Simulation summary

Q: What does PET-MAD-S 1.6 (machine-learned potential) give for Sc2Au2ZnCu in I4/mmm?
A: The conventional cell volume (24 atoms) is 412.5 Å³.

Q: What does PBE give for ScCo4B4 in P4_2/nmc?
A: The conventional cell volume (18 atoms) is 167.0 Å³.

Q: What does r²SCAN give for FePd7 in Fm-3m?
A: The conventional cell volume (Z = 4) is 470.1 Å³ and the volume per atom is 14.69 Å³.

Q: What does PET-MAD-S 1.6 (machine-learned potential) give for SnPbSi3Ge5 in P1?
A: The conventional cell volume (10 atoms) is 244.8 Å³.

Task: estimate the r2SCAN+U+rVV10 result for Tl2VBr4 in Pbam.
Answer: conventional cell volume 422.9 Å³ and number of formula units Z 2

Task: estimate the SevenNet-l3i5 (machine-learned potential) result for cubic antiperovskite Ca3SnO.
Answer: conventional cell volume (5 atoms) 114.1 Å³

Q: What does r2SCAN+U+rVV10 give for Fe2SnBr8 in C2/m?
A: The conventional cell volume (22 atoms) is 723.8 Å³.

Q: What does PBEsol give for HfZrTa2Si4 in Pmm2?
A: The conventional cell volume (8 atoms) is 132.2 Å³.

Task: estimate the r²SCAN result for B5P2As2Sb in R3m.
Answer: conventional cell volume (hexagonal axes) 411.7 Å³, number of formula units Z 3 and volume per atom 13.72 Å³

Task: estimate the r²SCAN result for Mg2Zn3Si4P9 in C2.
Answer: conventional cell volume 714.6 Å³ and number of atoms in the cell 36

Task: estimate the PET-OMat-S (machine-learned potential) result for Au3In4Sn2 in P-3m1.
Answer: conventional cell volume 227.1 Å³ and number of formula units Z 1

Task: estimate the PET-OMAD-S (machine-learned potential) result for RbLaSe2 in P-3m1.
Answer: conventional cell volume 134.1 Å³ and number of formula units Z 1